| crystal | symmetry | system | method | remark | result |
|---|---|---|---|---|---|
| orthorhombic molybdenum monoboride | - | -0.8% biaxial strain in the (001) plane | MACE-MPA-0 (machine-learned potential) | - | lowest zone-center optical phonon frequency (negative if imaginary) 182.2 cm^-1 |
| NiAg3F7 | C2/m | - | r²SCAN+U | - | silver 4d occupation number per atom 9.5; occupied Ag 4d band center relative to the valence band maximum -2.49 eV; nickel 3d occupation number per atom 8.1; occupied Ni 3d band center relative to the valence band maximum -2.68 eV; fluorine 2p occupation number per atom 5.7; occupied F 2p band center relative to the valence band maximum -3.88 eV |
| BaCd2As2O8 | R-3 | - | r²SCAN | - | in-plane (ab) hole effective mass 3.3 m₀; hole mass parallel to the c-axis 5.1 m₀ |
| SnBaSi3O9 | P-6c2 | Si vacancy defect (VSi) | HSE06 | further charges may be stable | (+2/0) CTL above the VBM 1.81 eV; (+2/0) CTL below the CBM 3.99 eV; (0/−1) CTL above the VBM 2.30 eV; (0/−1) CTL below the CBM 3.50 eV; (−1/−2) CTL above the VBM 3.19 eV; (−1/−2) CTL below the CBM 2.61 eV |